| compound | symmetry | case | functional | defect formation energy [eV] |
|---|---|---|---|---|
| K2TaNbO6 | Cm | neutral O vacancy (site 4 of 4), 30-atom cell, from the pure elements | SevenNet-l3i5 (machine-learned potential) | 5.36 |